Computed values

When the 121Sb Mössbauer spectrum of SrSbTeO6 (P-31c) is calculated with DFT (r2SCAN), the chemical isomer shift of antimony with respect to InSb is 7.48 mm/s, the antimony nuclear quadrupole coupling e²Qq is -1.74 mm/s, the principal EFG component Vzz at the Sb site is 3.98 ×10²¹ V/m² and the EFG asymmetry parameter η at the Sb site is 0.00.

When the 121Sb Mössbauer spectrum of K2Sb2Se5 (P-1) is calculated with r2SCAN+rVV10, the chemical isomer shift of antimony with respect to InSb is -4.52 mm/s, the antimony nuclear quadrupole coupling e²Qq is 7.62 mm/s, the principal EFG component Vzz at the Sb site is -17.4 ×10²¹ V/m² and the EFG asymmetry parameter η at the Sb site is 0.55.

When the 121Sb Mössbauer spectrum of MnZnSb (P21/m) is calculated with DFT (r2SCAN), the chemical isomer shift of antimony with respect to InSb is 0.31 mm/s, the antimony nuclear quadrupole coupling e²Qq is 4.17 mm/s, the principal EFG component Vzz at the Sb site is -9.51 ×10²¹ V/m² and the EFG asymmetry parameter η at the Sb site is 0.83.

When 121Sb Mössbauer spectroscopy of trigonal PtAu2Sb6 (#162) is calculated with r2SCAN+rVV10, the chemical isomer shift of antimony with respect to InSb is -1.91 mm/s, the antimony nuclear quadrupole coupling e²Qq is -2.04 mm/s, the principal EFG component Vzz at the Sb site is 4.65 ×10²¹ V/m² and the EFG asymmetry parameter η at the Sb site is 0.58.

When 121Sb Mössbauer spectroscopy of monoclinic Li3SbO4 (#13) is calculated with DFT (r2SCAN), the chemical isomer shift of antimony with respect to InSb is 7.87 mm/s, the antimony nuclear quadrupole coupling e²Qq is -2.84 mm/s, the principal EFG component Vzz at the Sb site is 6.47 ×10²¹ V/m² and the EFG asymmetry parameter η at the Sb site is 0.43.

When 121Sb Mössbauer spectroscopy of monoclinic Ag5SbO5 (#12) is calculated with DFT (r2SCAN), the chemical isomer shift of antimony with respect to InSb is 7.24 mm/s, the antimony nuclear quadrupole coupling e²Qq is -5.12 mm/s, the principal EFG component Vzz at the Sb site is 11.7 ×10²¹ V/m² and the EFG asymmetry parameter η at the Sb site is 0.28.

We ran DFT (r2SCAN) on 121Sb Mössbauer spectroscopy of cubic Dy3Cu3Sb4 (#220) and found that its chemical isomer shift of antimony with respect to InSb is 1.24 mm/s, its antimony nuclear quadrupole coupling e²Qq is 7.34 mm/s, its principal EFG component Vzz at the Sb site is -16.7 ×10²¹ V/m² and its EFG asymmetry parameter η at the Sb site is 0.00.

We ran r2SCAN+rVV10 on 121Sb Mössbauer spectroscopy of rhombohedral Rb2InSbI6 (#146) and found that its chemical isomer shift of antimony with respect to InSb is -7.87 mm/s, its antimony nuclear quadrupole coupling e²Qq is 0.08 mm/s, its principal EFG component Vzz at the Sb site is -0.172 ×10²¹ V/m² and its EFG asymmetry parameter η at the Sb site is 0.00.

When 121Sb Mössbauer spectroscopy of hexagonal CaZn3Sb3 (#176) is calculated with r2SCAN+rVV10, the chemical isomer shift of antimony with respect to InSb is 0.36 mm/s, the antimony nuclear quadrupole coupling e²Qq is -2.21 mm/s, the principal EFG component Vzz at the Sb site is 5.05 ×10²¹ V/m² and the EFG asymmetry parameter η at the Sb site is 0.60.

When 121Sb Mössbauer spectroscopy of tetragonal PdPt7Bi2Sb2 (#139) is calculated with DFT (r2SCAN), the chemical isomer shift of antimony with respect to InSb is 0.45 mm/s, the antimony nuclear quadrupole coupling e²Qq is 8.35 mm/s, the principal EFG component Vzz at the Sb site is -19.0 ×10²¹ V/m² and the EFG asymmetry parameter η at the Sb site is 0.00.

We ran DFT (r2SCAN) on 121Sb Mössbauer spectroscopy of monoclinic Sr2CaSbO6 (#14) and found that its chemical isomer shift of antimony with respect to InSb is 8.43 mm/s, its antimony nuclear quadrupole coupling e²Qq is 0.84 mm/s, its principal EFG component Vzz at the Sb site is -1.91 ×10²¹ V/m² and its EFG asymmetry parameter η at the Sb site is 0.76.

When 121Sb Mössbauer spectroscopy of cubic Zr3Ni3Sb4 (#220) is calculated with DFT (r2SCAN), the chemical isomer shift of antimony with respect to InSb is 1.78 mm/s, the antimony nuclear quadrupole coupling e²Qq is 4.34 mm/s, the principal EFG component Vzz at the Sb site is -9.89 ×10²¹ V/m² and the EFG asymmetry parameter η at the Sb site is 0.00.